First-principles data

With HSE06, we obtain for orthorhombic Ba2HfZrF12 (barium hafnium zirconium fluoride) [#21] ((100)-plane biaxial strain: +0.5%) a V/N of 15.1 Å3/atom.